DFT results

At the r²SCAN level, the Sc-Ni-Pd compound Sc5NiPd2 (No. 55) shows a bare Drude plasma energy of 2.40 eV, a minimum Drude plasma frequency over polarization directions of 1.87 eV, an energy of the lowest plasmon mode of 12.10 eV, a quasi-static Q_LSPR (−ε1/ε2) at 633 nm of 0.15, a solar absorptance αs (opaque) of 45 % and a T_vis of a 10 nm film of 34 %.

According to r2SCAN with spin–orbit coupling, Ag3Cu3P2S8 (No. 1) has a Seebeck coefficient S of the undoped material in its most conductive direction at 900 K of -484 μV/K, an undoped Seebeck coefficient along the second-best conducting direction at 900 K of -553 μV/K and a Seebeck coefficient S of the undoped material at 900 K along the principal axis of lowest conductivity of -488 μV/K.

At the r2SCAN+rVV10 level, LiCe2Br6 (C2/m) shows a mean atoms-in-molecules (AIM) charge on Li of 0.90 e, a mean atoms-in-molecules (AIM) charge on Ce of 1.77 e and a mean atoms-in-molecules (AIM) charge on Br of -0.74 e.

According to GAM, hafnium scandium phosphide (Hf3ScP2) (No. 115) has an average volume per atom of 17 Å3/atom.

According to r²SCAN, Na2C2 (sodium carbide) (No. 71) has a mean atoms-in-molecules (AIM) charge on Na of 0.85 e and a mean atoms-in-molecules (AIM) charge on C of -0.85 e.

At the r²SCAN level, the Pd-Cu-Al compound Pd8CuAl2 (No. 12) shows an elastic tensor component C46 of 10.1 GPa.

According to BEEF-vdW, cubic zirconium tungstate (No. 198) has a bulk elastic modulus of 84 GPa. In the lab, it shows a bulk modulus of 72.5 GPa (cubic).

At the HSE06 level, K5OBr2Cl (Immm) shows a calculated energy gap of 2.5 eV.

At the r²SCAN level, Sc2BiTe (Pbcm) shows an average volume per atom of 27 Å3/atom.

At the r2SCAN+rVV10 level, amorphous Ge–As–Se (38 at.% Ge, 28 at.% As and 34 at.% Se) (remark: a learned potential made the glass; its conductivities tend to be high) shows a minimum thermal conductivity at 300 K (Cahill-Pohl model) of 0.39 W/m-K, a high-T Cahill-Watson-Pohl minimum thermal conductivity of 0.40 W/m-K, a longitudinal acoustic (LA) sound velocity vLA of 2.96 km s⁻¹ and a transverse sound speed cT of 1.65 km s⁻¹.

According to r²SCAN, the Hf-Cr-Al compound HfCrAl6 (No. 123) has a product of resistivity and electron mean free path along the least favourable axis of 18.7 ×10⁻¹⁶ Ω m² and a current spin polarisation P of -33 %.

At the r2SCAN with HSE06 band edges level, Si on the Cu site in wurtz-stannite Cu2HgSiSe4 (in the growth limit that most favours this defect) (remark: further charges may be stable) shows an E_form at the VBM (q = +3) of 0.72 eV, an E_form at the VBM (q = +2) of 1.35 eV and an E_form at the VBM (q = +1) of 1.26 eV.

At the PBE0 level, a pair made of C substituting for O and interstitial F in m-zirconia (remark: C_O–F_i(+3) can rearrange into a lower defect; C_O–F_i(+2) can rearrange into a lower defect; C_O–F_i can rearrange into a lower defect) shows a charge-state transition level (+3/+2) referenced to the VBM of 3.36 eV.

At the r²SCAN level, yttrium titanium sulfide (YTiS3) (No. 14) shows a N(EF) of 0.040 per eV per atom.

According to r2SCAN+rVV10, thallium silver copper bromide (TlAgCuBr3) (No. 11) has a b-axis hole mass mh,b of 1.9 mₑ.

At the HSE06 level, ScZrSnN (P-3m1) shows an average volume per atom of 17 Å3/atom.